Computed values

| Compound | Space group | System | Theory | Remark | Result |
|---|---|---|---|---|---|
| SrZn₅ | Cmcm | - | r2SCAN | - | wavelength (dip in reflectance) 660 nm; reflectance (dip in reflectance) 55 % |
| Cu₂MoO₄ | Fddd | - | r2SCAN | - | electron effective mass 0.84 m_e |
| NaAl₂₆B₅₄ | P6/mmm | - | r2SCAN | - | computed band gap 0.0 eV |
| MgRhPtAl | F-43m | - | HSE06 | - | computed band gap 0.0 eV |
| C-type chromium metaphosphate | - | - | r2SCAN+U | - | electron density of states mass 8.1 m_e; effective density of conduction states at 300 K 5.8e+20 per cm³; distance to the next conduction band of its spin 0.00 eV; distance to the conduction bottom of the other spin 0.89 eV; hole mass 7.1 m_e; hole density of states mass 6.1 m_e |
| SrNi(SeO4)2 | R-3 | (11-212) surface, ending in O (out of SrNiSe2O6) over O, SrNiSe2O5 (out of SrNiSe2O6) and O | r2SCAN+U | - | outer atoms move out from slab middle (O) -0.05 Å |
| CdZn₂As₂ | P4₂/nmc | - | r2SCAN+rVV10 | - | density 5.98 g/cm³; energy above competing phases 4 meV/atom; cohesive energy 2.34 eV/atom |
| Sc₂Te₃ (scandium(III) telluride) | P2₁/m | at 600 kelvin | r2SCAN+rVV10 | - | median speed (heat carriers along the best direction) 1.4 km/s; median lifetime (heat carriers along the best direction) 8.8 ps |
| K₂YNpS₄ | P2/m | - | HSE06 | - | computed band gap 1.5 eV |
| rhombohedral Bi₄Se₃ (0001) on orthorhombic BaBr₂ (001) | - | - | r2SCAN+rVV10 | this method failed a lab check: work of separation | work of separation 0.253 J/m² |
| BaPdSiGe₂ | I4mm | +3% (100) biaxial strain | r2SCAN | - | volume 22 Å³/atom |
| MnAu₅Ga | Cmcm | - | r2SCAN | - | magnetic moment 0.0 μB/atom |
| KTlGeCl₆ | F4̄3m | - | r2SCAN | without LO-TO splitting | highest zone-center phonon 314 cm-1 |
| zinc-blende Si₀.₅Ge₀.₅ | - | pair made of Ge-site P and Si-site Sb, ordered alloy | HSE06 | P_Ge–Sb_Si(+2) can rearrange into a lower defect | binding energy (positive if they attract) (Fermi level at the valence band's top) -0.53 eV; binding energy (positive if they attract) (Fermi level at mid-gap) -0.53 eV |
| takedaite (calcium orthoborate) | - | - | r2SCAN | - | Frohlich coupling (hole) 5.4; Frohlich coupling (electron) 2.6 |
| TiTaS₄ | C2/m | - | r2SCAN+rVV10 | - | permittivity at 633 nm (ε1) 4.1; permittivity at 633 nm (ε2) 11 |